When C16 Zr2Ni [I4/mcm] is calculated with BLYP, the total spin moment is 0.00 μB per formula unit.
When Mg$_5$FeS$_6$ [C2/m] is calculated with DFT-HSE06 (remark: another spin order may be lower), the total spin moment is 4.00 μB/formula unit.
When K$_2$BaPaTe$_4$ [P2/m] is calculated with r2SCAN+rVV10, the total magnetic moment is 0.00 μB/formula unit.
When V2CH2 [C2/m] is calculated with DFT-r2SCAN, the total magnetic moment is 0.00 μB/formula unit.
We ran DFT-r2SCAN on Sb$_2$O$_5$ [C2/c] and found that its total magnetic moment per formula unit is 0.00 μB.
We ran DFT-r2SCAN on Ta$_4$Ni$_2$N [Fd-3m] and found that its net moment is 0.00 μB/formula unit.
We ran DFT-r2SCAN on RbCrVF$_6$ [Imma] and found that its net moment is 6.00 μB per formula unit.
We ran DFT-PBE on EuAl$_2$C$_2$ [P-3m1] and found that its net moment is 6.92 μB per formula unit.
When Ni2RhB [Cmcm] is calculated with DFT-r2SCAN (remark: the magnetic order is undecided), the net moment per formula unit is 0.6 μB.
We ran r2SCAN+rVV10 on KCdAs [Pnma] and found that its total spin moment is 0.00 μB/formula unit.
We ran DFT-r2SCAN on Lu$_6$AgC$_2$Bi [R-3m] and found that its net magnetic moment per formula unit is 0.00 μB.
When Ba$_5$Mn$_5$O$_{13}$ [P4/m] is calculated with DFT-PBEsol (remark: another spin order may be lower), the net magnetic moment is 19.00 μB per formula unit.
We ran r2SCANh on CsAuO2 [Immm] and found that its total spin moment per formula unit is 0.00 μB.
When Sn2HfRuO6 [I4/m] is calculated with DFT (LDA) (remark: another spin order may be lower), the total spin moment is 1.70 μB/formula unit.
When Na$_4$WSe$_4$S [P2$_1$/c] is calculated with DFT-r2SCAN, the net moment is 0.00 μB per formula unit.
When Ta3Co7RuAl [P3m1] is calculated with DFT-PBEsol (remark: another spin order may be lower), the total magnetic moment is 1.89 μB per formula unit.
When Ca3YbS4 [Pmmm] is calculated with DFT-r2SCAN, the magnetic moment is 0.00 μB per formula unit.
When VCo$_5$Al$_2$ [R-3m] is calculated with BEEF-vdW (remark: doubtful: the run may have ended in a false, metastable or unconverged electronic or spin state; another spin order may be lower), the magnetic moment is 0.98 μB/formula unit.
We ran DFT-HSE06 on Mn$_2$C [I4/mcm] (remark: doubtful: it relaxed to a cell whose proportions differ from the given one's by over 8%; another spin order may be lower) and found that its net moment is 6.82 μB/formula unit.
When ZrTiVTe$_6$ [Cm] is calculated with DFT-r2SCAN (remark: not the ground state), the total magnetic moment is 1.78 μB per formula unit.
We ran r2SCAN+rVV10 on LaI2Br [Cmcm] and found that its magnetic moment is 0.00 μB per formula unit.
We ran DFT-r2SCAN on KTlMgSnO$_4$ [R3c] and found that its net magnetic moment is 0.00 μB per formula unit.
When NdBi$_2$AuO$_4$ [P4/mmm] is calculated with DFT-r2SCAN (remark: 4f moments left out), the total magnetic moment is 0.00 μB per formula unit.
We ran rSCAN on Sr$_2$RuAlO$_6$ [Fm-3m] (remark: not the ground state) and found that its net moment is 3.0 μB per formula unit.
When Sc$_3$Ni$_4$Si$_4$ [Immm] is calculated with DFT-PBE, the magnetic moment per formula unit is 0.00 μB.
We ran DFT-PBEsol on L10 FeNi [P4/mmm] and found that its net magnetic moment per formula unit is 3.14 μB.
We ran DFT-r2SCAN on Ba$_2$LaCr$_3$O$_8$ [P4/mmm] and found that its net magnetic moment is 0.00 μB per formula unit.
We ran DFT-r2SCAN on CsCl-type GdCd and found that its net moment is 7.9 μB/formula unit.
We ran mBEEF on Y$_3$IrO$_7$ [C222$_1$] (remark: not the ground state) and found that its net magnetic moment is 2.00 μB per formula unit.
We ran r2SCAN+rVV10 on Bi$_2$O$_3$ [Pa-3] and found that its total spin moment is 0.00 μB per formula unit.
We ran r2SCAN+rVV10+SOC on NiRe$_2$O$_8$ [P-3m1] and found that its magnetic moment per formula unit is 2.00 μB.
When Cs$_2$NiF$_4$ [I4/mmm] is calculated with WC, the magnetic moment is 0.00 μB/formula unit.